Simulation summary

Q: What does PET-OMAD-S (machine-learned potential) give for CuGaAsCl (space group Cc)?
A: The volume of the conventional unit cell is 353.6 Å³, the number of formula units Z is 4 and the volume per atom is 22.10 Å³.

Task: estimate the OFR2 result for Ni4VSi3 (space group Cmm2, No. 35).
Answer: volume of the conventional unit cell (Z = 2) 179.9 Å³